Computed values

monoclinic La2OBr3 (space group C2/m, monoclinic); r2SCAN+rVV10; average volume per atom: 28 Å3/atom
tetragonal LiTlS (space group P4/nmm, tetragonal), lithium antisite on the thallium site, defect formation energy minimized over growth conditions; r2SCAN+rVV10 with HSE06 band edges; E_form at the VBM (q = +2): 0.73 eV; E_form at the VBM (q = 0): 0.72 eV
orthorhombic CeEuAl3O7 (space group Cmm2, orthorhombic); r2SCAN+U; first-neighbor distance r(Al–O): 1.73 Å; first-neighbor distance r(Ce–O): 2.36 Å; first-neighbor distance r(Eu–O): 2.53 Å
orthorhombic Cu3InO6 (space group Cmmm, orthorhombic); r2SCAN meta-GGA; convex hull distance ΔE_hull: 40 meV atom⁻¹; energy of cohesion: 4.00 eV/atom; density ρ: 6.43 g/cm3
triclinic PtB2S4O16 (space group P-1, triclinic); HSE06 hybrid DFT; clamped-ion dielectric permittivity ε(∞): 2.57; optical index n: 1.60; birefringence Δn: 0.135; normal-incidence reflectivity from ε∞: 0.053; high-frequency polarizability α∞: 23.2 Å³ per formula unit
triclinic Fe9O10 (space group P-1, triclinic); r2SCAN+U; stabilisation energy of the lowest-energy order found (collinear or non-collinear) with respect to the candidate's own magnetic order: 5.1 meV per magnetic atom; non-collinear energy gain ΔE at fixed cell and atomic positions: 1.4 meV per magnetic atom; noncollinear (NCL) energy gain ΔE vs. the lowest collinear (CL) state: 0.0 meV per magnetic atom; noncoplanar energy gain ΔE vs. the lowest collinear or coplanar spin arrangement: 0.0 meV per magnetic atom; EFM − E_min (minimum over collinear and non-collinear orders): 50 meV per magnetic atom; magnetisation μ₀M with spins free to rotate: 0.00 T
tetragonal Cu5AlP (space group P4/mmm, tetragonal); r2SCAN meta-GGA; average volume per atom: 13 Å3/atom
monoclinic Sr2Hf3O8 (space group C2/m, monoclinic), at 1.5 GPa; HSE06 hybrid DFT; calculated energy band gap: 6.0 eV
Rb3Ce(PO4)2 (space group P-3m1); r2SCAN+U; electron band mass: 28.00 m₀
MgAgScTe3 (space group Cm); r2SCAN meta-GGA; average volume per atom: 34 Å3/atom
Na4Y3USe8 (space group R-3m); r2SCAN+rVV10 shifted to the HSE06 gap; n(0): 2.46; clamped-ion dielectric permittivity ε(∞): 6.07; index of refraction n for 589 nm light: 2.24; Δn (long-wavelength limit): 0.272; refractive-index anisotropy at 589 nm: 0.104; lowest photon energy with direct absorption coefficient α_dir ≥ 1 μm⁻¹: 1.11 eV
C2H6NiO6 (space group P21/c); r2SCAN+U+rVV10 shifted to the HSE06 gap; lowest photon energy with direct absorption coefficient α_dir ≥ 1 μm⁻¹: 6.04 eV; calculated absorption edge offset above Eg: 0.01 eV; lowest photon energy with direct absorption coefficient α_dir ≥ 10 μm⁻¹: 6.71 eV; direct-transition absorption coefficient α(589 nm): 0.00 per μm; ideal solar conversion efficiency of a 0.5 micron thick PV cell without phonon-assisted absorption: 0.0 %